DFT results

Q: What does HSE12s give for SnPbGe2CSi3 in Pm?
A: The cell volume V (Z = 1) is 173.9 Å³.

Q: What does r²SCAN+D3(BJ) give for Lu₂GeBr₂ in P3̄m1?
A: The cell volume V (Z = 1) is 136.1 Å³ and the volume per atom is 27.22 Å³.

Q: What does GGA-PBEsol give for Ba₂LaPdO₆ in Fm3̄m?
A: The cell volume V (Z = 4) is 612.8 Å³.

Task: estimate the r²SCAN result for LiScSi in P-62m.
Answer: cell volume V 153.8 Å³ and number of formula units Z 3

Task: estimate the MACE-MPA-0 (machine-learned potential) result for MgNi₂In₄ in R3̄m.
Answer: cell volume V (hexagonal axes) 449.9 Å³ and number of atoms in the cell 21

Task: estimate the SevenNet-0 (machine-learned potential) result for Cr₆Al₂GaB₆ in C2/m.
Answer: cell volume V (Z = 2) 287.1 Å³ and volume per atom 9.571 Å³

Task: estimate the r²SCAN result for BAl2N3 in Cmc21.
Answer: cell volume V 209.2 Å³, number of formula units Z 4 and volume per atom 8.717 Å³

Task: estimate the r²SCAN result for Mg₂Ni₂₁B₆ in Fm3̄m.
Answer: cell volume V 1132 Å³, number of atoms in the cell 116 and volume per atom 9.760 Å³

Task: estimate the r²SCAN result for orthorhombic CsAgCl₂.
Answer: cell volume V 481.9 Å³ and number of atoms in the cell 16

Q: What does PET-MAD-S 1.6 (machine-learned potential) give for fluorite-type CoSi2 in Fm-3m?
A: The cell volume V (12 atoms) is 149.7 Å³.

Q: What does AM05 give for rubidium aluminate in I4̄2d?
A: The cell volume V (Z = 4) is 251.4 Å³.

Task: estimate the r²SCAN+rVV10 result for SrAu₂O₂ in I4₁/amd.
Answer: cell volume V 342.0 Å³, number of atoms in the cell 20 and volume per atom 17.10 Å³

Q: What does r²SCAN+rVV10 give for CsAl₂SbTe₂ in P4̄m2?
A: The cell volume V (6 atoms) is 203.5 Å³.

Task: estimate the rVV10 result for Mg₃CdHf₄Co₆ in Pm.
Answer: cell volume V 232.3 Å³ and number of formula units Z 1

Task: estimate the MACE-MPA-0 (machine-learned potential) result for TiCoZn2 in Fm-3m.
Answer: cell volume V (Z = 4) 214.9 Å³

Q: What does r²SCAN give for Y₃ScC₂Te₂ in P3m1?
A: The cell volume V is 171.2 Å³, the number of atoms in the cell is 8 and the volume per atom is 21.40 Å³.

Q: What does r²SCAN+rVV10 give for calcium thioaluminate in Fd3̄m?
A: The cell volume V is 1166 Å³, the number of atoms in the cell is 56 and the volume per atom is 20.82 Å³.

Task: estimate the r²SCAN+D3(BJ) result for 3R-tantalum(IV) selenide.
Answer: cell volume V (hexagonal axes, 9 atoms) 198.9 Å³ and volume per atom 22.10 Å³

Task: estimate the optB88-vdW result for rock salt tin monotelluride.
Answer: cell volume V (Z = 4) 270.1 Å³

Task: estimate the SevenNet-l3i5 (machine-learned potential) result for BaCaZr2O6 in Pm.
Answer: cell volume V 151.4 Å³ and number of formula units Z 1

Task: estimate the r²SCAN result for SnFCl in P4/nmm.
Answer: cell volume V 118.3 Å³ and number of formula units Z 2

Q: What does r²SCAN give for spinel zinc gallium oxide?
A: The cell volume V is 581.8 Å³ and the number of atoms in the cell is 56.

Task: estimate the r²SCAN+U+rVV10 result for Sr₂MnSnCl₈ in P2/m.
Answer: cell volume V (12 atoms) 345.0 Å³

Q: What does r²SCAN give for Mg₄La₄N₄SO₃ in Cm?
A: The cell volume V (Z = 2) is 559.5 Å³.

Q: What does GGA-PBEsol give for Ag₃AuC₄N₄S₄ in Pm?
A: The cell volume V (Z = 1) is 318.5 Å³ and the volume per atom is 19.91 Å³.

Q: What does r²SCAN give for ScMgGa in P6̄2m?
A: The cell volume V is 178.9 Å³ and the number of atoms in the cell is 9.

Q: What does r²SCAN0 give for Al9Si2O16(BO3) in Pmn21?
A: The cell volume V (62 atoms) is 649.1 Å³ and the volume per atom is 10.47 Å³.

Q: What does r²SCAN give for RbHgInBr₆ in P312?
A: The cell volume V is 336.7 Å³ and the number of formula units Z is 1.

Task: estimate the r²SCAN+D4 result for Hg3Al2Cl8 in P-1.
Answer: cell volume V 383.4 Å³ and number of formula units Z 1

Q: What does GGA-PBE give for ScInTa₂O₈ in P2?
A: The cell volume V is 147.0 Å³ and the number of formula units Z is 1.

Task: estimate the r²SCAN result for Nb₆AuIn in P4/mmm.
Answer: cell volume V 146.5 Å³, number of atoms in the cell 8 and volume per atom 18.31 Å³

Q: What does PET-OMAD-S+D3(BJ) (machine-learned potential) give for SrCaNCl in R3̄m?
A: The cell volume V (hexagonal axes) is 468.4 Å³, the number of atoms in the cell is 24 and the volume per atom is 19.52 Å³.